First-principles data

Formula  Space group  Method  Remark  Result
K6FeCl8  Immm  r²SCAN+U+rVV10  -  magnetisation μ0M 0.10 T
Ba2Cu2ThS5  C2/m  r²SCAN + SOC  The undoped crystal's own electrons and holes change the coefficient by 10 μV/K or more up to 10¹⁸ per cm³ at 900 K, and the second set's often at heavier doping and lower temperature too. Those values hang on the gap, and on giving electrons and holes the same relaxation time. r2SCAN usually makes a gap too narrow  Seebeck coefficient at zero doping and 600 K with 1/τ(E) ∝ DOS(E) -863 uV/K; Seebeck coefficient at zero doping and 900 K with 1/τ(E) ∝ DOS(E) -602 uV/K